Calculated properties

crystal & symmetry & theory & result \\
\hline
Th₅Gd & Cmmm & r2SCAN & volume of the unit cell (12 atoms) 385.8 Å³ \\
Ir₆WTi & P6̄m2 & HSE06 & volume of the unit cell 113.3 Å³; number of atoms in the cell 8; volume per atom 14.16 Å³ \\
BaTi5O11 & P21/c & HSE06 & volume of the unit cell 801.7 Å³; number of atoms in the cell 68 \\
Cs2Pb2Cl3Br3 & Cm & LDA & volume of the unit cell 728.3 Å³; number of atoms in the cell 20; volume per atom 36.42 Å³ \\
Sn₂Ag₃Ni₃ & Pm & PET-OMat-S (machine-learned potential) & volume of the unit cell (Z = 1) 128.2 Å³; volume per atom 16.02 Å³ \\
Cu2Co3O4 & Pc & r2SCAN+U & volume of the unit cell (72 atoms) 859.7 Å³ \\
Ru3AlSi2 & P4/mmm & r2SCAN & volume of the unit cell (6 atoms) 75.54 Å³; volume per atom 12.59 Å³ \\
Sc31VAg32 & Im-3m & r2SCAN & volume of the unit cell (Z = 2) 2537 Å³ \\